Computed values

Q: What does r2SCAN meta-GGA give for In5Al [#123]?
A: The L* (CIELAB colour) is 97, the a* value is 0.00, the CIELAB b* is 0.00 and the C* value in CIELAB color space is 0.00.

Q: What does r2SCAN meta-GGA give for TiMnRuRh [#216]?
A: The L* (CIELAB colour) is 80, the a* value is 0.00, the CIELAB b* is 0.00 and the C* value in CIELAB color space is 0.00.

Task: estimate the r2SCAN meta-GGA result for Ba2RuPtGa6 [#166].
Answer: L* (CIELAB colour) 76, a* value 1, CIELAB b* -1 and C* value in CIELAB color space 1

Q: What does r2SCAN meta-GGA give for Sr4Ag5Zn2 [#10]?
A: The L* (CIELAB colour) is 86, the a* value is -2, the CIELAB b* is 5 and the C* value in CIELAB color space is 5.